Calculated properties

When H(i) in Ba2Y2O5 [C2/m] is calculated with HSE06, the trap level E_t − E_v (+1/−1) is 3.09 eV and the trap depth E_c − E_t (+1/−1) is 1.26 eV.

We ran HSE06 on Sc3PdGa5 [P-62m] and found that its E_form is -0.84 eV/atom.

When TlVTeO6 [P312] is calculated with r2SCAN, the m_e* (∥ ab) is 0.80 m0.

When CaAuZn [Pnma] is calculated with HSE06, the V/N is 21.8 Å^3/atom.

When AuAlSe2 [P21/m] is calculated with r2SCAN+rVV10, the V/N is 25.8 Å^3/atom.

We ran r2SCAN on Ti4Nb2In3N3 [C2/c] and found that its plasma energy ħω_p is 2.97 eV, its square root of the mean-square Fermi velocity is 3.18 ×10⁵ m/s, its resistivity–mean free path product (ρλ) is 19.1 ×10⁻¹⁶ Ω m², its smallest intraband plasma frequency is 2.16 eV, its max. plasma freq. is 3.31 eV and its product of resistivity and electron mean free path along the most favourable axis is 15.7 ×10⁻¹⁶ Ω m².

We ran r2SCAN+rVV10 on Rb2Cd2Te2S [C2/m] and found that its energy separation between the two highest valence bands is 0.05 eV.

We ran r2SCAN on Ti5Ga [P-62m] and found that its elastic constant C11 is 207 GPa, its elastic constant C12 is 74.7 GPa, its elastic constant C13 is 79.3 GPa, its elastic constant C33 is 218 GPa and its elastic constant C44 is 67.7 GPa.

We ran r2SCAN+U on AcFePuO6 [P312] and found that its EFG tensor eigenvalue V_zz for Fe is 0.91 ×10²¹ V/m², its η of the EFG at Fe is 0.00, its EFG tensor eigenvalue V_zz for Ac is -20.6 ×10²¹ V/m², its η of the EFG at Ac is 0.00, its EFG tensor eigenvalue V_zz for O is -3.39 ×10²¹ V/m² and its η of the EFG at O is 0.90.

We ran r2SCAN on TiCuCoAl [F-43m] (same cell size and shape as TiIrCoAl) and found that its lowest optical-branch frequency at the BZ center (negative for an imaginary mode) is 163.4 cm⁻¹.

We ran r2SCAN on Sr5Ga6 [Cmmm] and found that its E_form is -0.51 eV/atom.

When Ti4C2SbS [P-6m2] is calculated with r2SCAN, the N(E_F) with SOC is 0.43 per eV per atom.